First-principles data

Task: estimate the r2SCAN result for W3MnB3 (Cmcm, orthorhombic).
Answer: computed band gap 0.00 eV

Q: What does r2SCAN give for Ag12Al17 (I-43m, cubic)?
A: The energy of formation is 0.08 eV/atom.

Q: What does r2SCAN give for La2MgTiO6 (P21/c) (at 600 K)?
A: The frequency below which heat is carried (50%) is 56 cm-1 and the frequency below which heat is carried (90%) is 307 cm-1.

Task: estimate the a hydrogen-like model (on r2SCAN+rVV10's band mass) result for Hf on Ga's site in InGaAsP (R3m) (remark: a hydrogen-like estimate).
Answer: defect's deepest level by HSE06, from the nearer band edge 0.01 eV and Hf's donor level below the conduction-band bottom, by HSE06 0.01 eV

Q: What does r2SCAN give for Sr2SiGeO6 (P2_1, monoclinic) (with the lattice vectors of Ba2SiGeO6)?
A: The lowest optical phonon at the zone centre (negative if imaginary) is -38.30 cm⁻¹, the mean electronic relative permittivity is 2.705 and the long-wavelength refractive index (mean over directions) is 1.645.

Q: What does r2SCAN give for Ca4MgAu5 (P4/mmm, tetragonal)?
A: The plasma frequency is 6.21 eV, the rms Fermi velocity is 7.39 ×10⁵ m/s, the resistivity times mean free path is 10.7 ×10⁻¹⁶ Ω m², the lowest plasma frequency is 6.12 eV, the highest plasma frequency is 6.26 eV and the resistivity times mean free path along best axis is 10.6 ×10⁻¹⁶ Ω m².

Task: estimate the r2SCAN result for rhabdophane-type SmPO4 (P6_422, hexagonal).
Answer: field gradient Vzz (P) -0.67 ×10²¹ V/m², field gradient's asymmetry (P) 0.35, field gradient Vzz (O) 7.44 ×10²¹ V/m², field gradient's asymmetry (O) 0.28, quadrupole coupling size (O) 4.61 MHz and highest NQR line (O) 1.36 MHz

Q: What does r2SCAN+U give for BaInCrF6 (P3m1, trigonal)?
A: The shear modulus is 20.4 GPa, the Young's modulus is 53.5 GPa, the Poisson ratio is 0.32, the density is 5.18 g/cm³, the hydrostatic bulk modulus is 46.6 GPa and the universal anisotropy index is 0.18.

Task: estimate the r2SCAN result for BaZn(CN2)2 (Pbca, orthorhombic).
Answer: electronic permittivity 3.39, ionic permittivity 4.82, refractive index 1.84, birefringence 0.165, reflectance below the gap 0.088 and electronic polarisability 13.0 Å³ per formula unit

Q: What does r2SCAN+rVV10 give for AuZnBi (R-3m, rhombohedral)?
A: The states at the Fermi level is 0.41 per eV per atom.

Task: estimate the r2SCAN+rVV10 result for Cs3B3Te2Se4 (C2/c, monoclinic).
Answer: energy of formation -0.66 eV/atom

Q: What does HSE06 give for hexagonal BaAl2O4(10-10) (P6_3, hexagonal) (terminated by Ba4O4 over O, from the bulk band edges)?
A: The surface electron affinity is 0.03 eV.